Simulation summary

At the r2SCAN+U level, Mn2SnO6 [P42/mnm] shows a current spin polarization along the optimal direction of 0.0 %, a maximum altermagnetic spin splitting of 0.00 eV, an avg. altermagnetic splitting ΔE_avg of 0.000 eV and an energy gain of the most stable altermagnetic configuration over the lowest non-altermagnetic one of -8.3 meV per magnetic atom.

At the r2SCAN+U level, RbVF3 [Pm-3m] shows a current spin polarization along the optimal direction of 0.0 %, a maximum altermagnetic spin splitting of 0.00 eV and an avg. altermagnetic splitting ΔE_avg of 0.000 eV.

According to DFT-r2SCAN, Na3MnO4 (sodium manganese oxide) [Pmn21] has a current spin polarization along the optimal direction of 0.0 %, a maximum altermagnetic spin splitting of 0.00 eV, an avg. altermagnetic splitting ΔE_avg of 0.000 eV and an energy gain of the most stable altermagnetic configuration over the lowest non-altermagnetic one of -1.3 meV per magnetic atom.

According to r2SCAN+U+rVV10, CsCrCl3 [C2/c] has a current spin polarization along the optimal direction of 0.0 %, a maximum altermagnetic spin splitting of 0.00 eV, an avg. altermagnetic splitting ΔE_avg of 0.000 eV and an energy gain of the most stable altermagnetic configuration over the lowest non-altermagnetic one of -0.2 meV per magnetic atom.

At the r2SCAN+U+rVV10 level, V3SeCl7 [P3m1] shows a current spin polarization along the optimal direction of 0.0 %, a maximum altermagnetic spin splitting of 0.00 eV and an avg. altermagnetic splitting ΔE_avg of 0.000 eV.

According to DFT-r2SCAN, KZnMnF6 [Fddd] has a current spin polarization along the optimal direction of 0.0 %, a maximum altermagnetic spin splitting of 0.00 eV, an avg. altermagnetic splitting ΔE_avg of 0.000 eV and an energy gain of the most stable altermagnetic configuration over the lowest non-altermagnetic one of -63.7 meV per magnetic atom.

At the r2SCAN+U level, serrabrancaite (MnPO4·H2O) shows a current spin polarization along the optimal direction of 0.0 %, a maximum altermagnetic spin splitting of 0.00 eV, an avg. altermagnetic splitting ΔE_avg of 0.000 eV and an energy gain of the most stable altermagnetic configuration over the lowest non-altermagnetic one of -4.2 meV per magnetic atom.

According to DFT-r2SCAN, Na3OsO4(OH)2 [P21/m] has a current spin polarization along the optimal direction of 0.0 %, a maximum altermagnetic spin splitting of 0.00 eV and an avg. altermagnetic splitting ΔE_avg of 0.000 eV.

According to DFT-r2SCAN, CoRuO4 (cobalt ruthenium oxide) [I41md] has a current spin polarization along the optimal direction of 0.0 %, a maximum altermagnetic spin splitting of 0.00 eV, an avg. altermagnetic splitting ΔE_avg of 0.000 eV and an energy gain of the most stable altermagnetic configuration over the lowest non-altermagnetic one of -9.4 meV per magnetic atom.